Cs<sub>2</sub>AgP (cesium silver phosphide) (space group Cmcm, #63) was studied in HSE06, where its theoretical band gap equals 1.58 eV.
Mg<sub>3</sub>SeS<sub>2</sub> (space group Cc, #9) was studied in phonons at Γ and the response to a field (r2SCAN), where its static permittivity, as AMSET was given it equals 6.4 and its polar phonon's effective energy equals 50 meV.
Within r2SCAN, ZrOsSi (space group Pnma) is found to have a states at the Fermi level of 0.13 per eV per atom.
AuAg<sub>2</sub>SbTe<sub>4</sub> (space group P2/m, #10) was studied in r2SCAN+rVV10, where its unscreened plasma energy of free electrons equals 3.87 eV, its least unscreened plasma energy over polarisations equals 2.58 eV, its lowest plasmon equals 15.29 eV, its sunlight absorbed by an opaque piece equals 38 %, its daylight through a 10 nm film equals 16 % and its width of hyperbolic range equals 0.00 eV.
Within r2SCAN+U, MnSrSi<sub>2</sub>O<sub>6</sub> (space group C2/c, #15) is found to have an energy above hull of 0.0 meV/atom and a density of 4.04 g/cm³.
Within r2SCAN shifted to the HSE06 gap, Li<sub>2</sub>Si<sub>2</sub>O<sub>5</sub> (space group Pbcn, #60) is found to have an onset of direct absorption at 1 per μm of 7.54 eV, a theoretical onset above band gap of 0.27 eV, an onset of direct absorption at 10 per μm of 9.03 eV, a direct absorption at 589 nm of 0.00 per μm and an efficiency of an ideal solar cell 0.5 μm thick by direct absorption of 0.0 %.
Within r2SCAN, intermetallic Fe<sub>3</sub>Ir<sub>4</sub> (space group I4/mmm, #139) is found to have a states at the Fermi level per eV per atom of its element (Fe 3d) of 0.52 and a states at the Fermi level per eV per atom of its element (Ir 5d) of 0.96.
intermetallic HfZr<sub>5</sub>Al<sub>6</sub> (space group Ima2, #46) (two solute atoms far from each other) was studied in r2SCAN, where its shortest distance between the two Hf atoms equals 5.424 Å.
Nb3WMo8 (space group Immm) was studied in r2SCAN, where its volume equals 16.2 Å³ per atom.
TmNi4Cd (space group F-43m, cubic) was studied in r2SCAN, where its electrons per atom (filled shells, Tm 5d) equals 2.7, its band centre from the Fermi level (filled shells, Tm 5d) equals -2.69 eV, its electrons per atom (filled shells, Ni 3d) equals 8.9, its band centre from the Fermi level (filled shells, Ni 3d) equals -1.76 eV, its electrons per atom (filled shells, Cd 4d) equals 9.9 and its band centre from the Fermi level (filled shells, Cd 4d) equals -9.15 eV.
Within r2SCAN+rVV10, Rb2Np2SnSe6 (space group C2/m) is found to have an electrons per atom (filled shells, Rb 4p) of 6.0, a band centre from the valence band top (filled shells, Rb 4p) of -11.05 eV, an electrons per atom (filled shells, Np 6d) of 2.3, an electrons per atom (filled shells, Np 5f) of 3.9, a band centre from the valence band top (filled shells, Np 5f) of -1.17 eV and an electrons per atom (filled shells, Sn 5s) of 1.9.
The (0001) surface of CdZr4(PO4)6 (space group R-3) (ending in Zr over 3 O, from the bulk band edges) was studied in r2SCAN, where its surface ionization energy equals 7.65 eV.
Within HSE06, MgHfO3 (space group R3c) is found to have a theoretical least direct gap of 6.93 eV, a density of 7.32 g/cm³ and an energy above competing phases of 29 meV/atom.
Within LDA+SOC, HgF (mercury fluoride) (space group I4/mmm, #139) is found to have a theoretical band gap of 1.39 eV.
Within r2SCAN, a configurationally random alloy of Cu<sub>x</sub>Ag<sub>1−x</sub>GaS<sub>2</sub> (x = 0.375) (space group I-42d, #122) is found to have a mixing energy of 12.8 meV/atom, an interaction parameter of 0.218 eV per shared site, a density of 4.59 g/cm³ and a volume above Vegard's law of -0.1 %.
Within a dielectric-dependent hybrid + spin-orbit coupling, KNbO3/CaZrO3 on KTaO3(001) (remark: this method failed a lab check: barrier for electrons) is found to have an electron barrier from the first layer into the second of 2.768 eV.
Within r2SCAN, La<sub>2</sub>SbO<sub>5</sub>F (space group P2<sub>1</sub>/c, #14) is found to have a shear modulus of 58.3 GPa, a Young's modulus of 154 GPa, a Poisson ratio of 0.32, a density of 6.80 g/cm³, a hydrostatic bulk modulus of 144 GPa and a universal anisotropy index of 0.43.
The 119Sn Mössbauer spectrum of Ba3MgSn2 (space group Ibam) was studied in r2SCAN, where its isomer shift against CaSnO3 or SnO2 (Sn) equals 1.92 mm/s, its quadrupole splitting (Sn) equals -0.93 mm/s, its field gradient Vzz (Sn) equals 10.3 ×10²¹ V/m² and its field gradient's asymmetry (Sn) equals 0.75.
Within r2SCAN, RhIrZnGa (space group F-43m) is found to have a states at Fermi level with spin-orbit coupling of 0.25 per eV per atom.
NaNb2CS2 (space group P63/mmc) (spin-orbit: if heavy) was studied in linear response in r2SCAN, where its electron-phonon coupling λ in r2SCAN, with any correction for spin-orbit coupling equals 0.60.
Within PBEsol, Ga2SSe2 (space group Imm2) is found to have a volume of 23.4 Å³ per atom.
La8RuRh2Pt (space group P2/m) was studied in r2SCAN, where its states at the Fermi level equals 0.87 per eV per atom.
Within r2SCAN+D3(BJ), Hf<sub>2</sub>Sn<sub>3</sub>S<sub>10</sub> (hafnium tin sulfide) (space group C2/m, #12) is found to have a mean electron effective mass of 0.57 electron masses.
Within r2SCAN, intermetallic Mg<sub>3</sub>RhPt<sub>2</sub>In<sub>3</sub> (space group P-62m, #189) is found to have a permittivity at 633 nm (ε1) of -13 and a permittivity at 633 nm (ε2) of 15.
Within r2SCAN, Tb<sub>2</sub>PtAl<sub>6</sub>Si<sub>4</sub> (terbium platinum aluminum silicide) (space group R-3m, #166) is found to have an elastic constant (C11) of 173 GPa, an elastic constant (C12) of 62.4 GPa, an elastic constant (C13) of 52.2 GPa, an elastic constant (C33) of 159 GPa, an elastic constant (C44) of 55.5 GPa and an elastic constant (C14) of 12.9 GPa.
intermetallic FeCo<sub>6</sub>Al<sub>5</sub> (space group Cmmm, #65) was studied in r2SCAN, where its bulk modulus equals 180 GPa.
Within r2SCAN with HSE06 band edges, a native S interstitial (S<sub>i</sub>) in Y<sub>3</sub>GaS<sub>6</sub> (yttrium gallium sulfide) (space group Cmc2<sub>1</sub>, #36) (at the defect's most favorable μ limit) is found to have a formation energy with Fermi level at valence band top (charge +2) of -0.33 eV, a formation energy with Fermi level at valence band top (charge +1) of 0.78 eV, a formation energy with Fermi level at valence band top (charge 0) of 1.26 eV, a formation energy with Fermi level at valence band top (charge -1) of 3.85 eV and a formation energy with Fermi level at valence band top (charge -2) of 5.75 eV.
GaTa<sub>4</sub>SiN<sub>2</sub> (space group P-6m2, #187) was studied in r2SCAN, where its formation energy equals -0.66 eV per atom.
Ac<sub>2</sub>SrS<sub>2</sub>H<sub>4</sub> (space group I4/mmm, #139) was studied in r2SCAN+D3(BJ)-ATM, where its hole mass (harmonic mean over directions) equals 0.477 m_e.
Within r2SCAN, Sc<sub>2</sub>TiB<sub>6</sub> (scandium titanium boride) (space group P6/mmm, #191) is found to have a width of hyperbolic range of 0.00 eV and a mean interband ε2 from 800 to 2500 nm of 8.2.
Within r2SCAN+rVV10, Cs<sub>3</sub>ZnBr<sub>5</sub> (cesium zinc bromide) (space group I4/mcm, #140) is found to have a mean on site force constant (Cs) of 26 N/m, a mean on site force constant (Zn) of 115 N/m and a mean on site force constant (Br) of 48 N/m.
1L-CdCl<sub>2</sub>/1L-GaS was studied in r2SCAN+rVV10, where its binding energy equals 10.6 meV/Å², its spacing equals 3.36 Å and its interface dipole equals -0.0315 eV.